DFT results

Q: What does r2SCAN+rVV10 give for ordered SrTe0.8Se0.2 in I4/mmm, no. 139?
A: The pressure coefficient of the band gap dE_g/dP is -67.9 meV/GPa, the calculated slope of Eg versus the natural logarithm of volume is 2.57 eV, the calculated hydrostatic deformation potential of the lowest direct gap (dE/d ln V) is 2.48 eV and the incompressibility K is 37.9 GPa.

Q: What does PBEsol + spin-orbit coupling give for ThPd2Ge2 in I4/mmm, no. 139?
A: The resistivity ρ at 300 K is 23.0 micro-ohm cm.

Task: estimate the HSE06 result for ZnIn2Te4 in I-4.
Answer: calculated lowest direct bandgap 1.73 eV and calculated fundamental gap including spin–orbit effects 1.42 eV
When it is measured, the smallest direct gap is 1.87 eV (reflectivity) and the band gap is 1.4 eV (indirect, photoconductivity).

Q: What does a learned potential give for a-Si0.61Y0.39O1.805?
A: The ρ_mass is 3.441 g/cc, the number density n is 72.022 atoms/nm³ and the mean coordination of the cations is 4.994.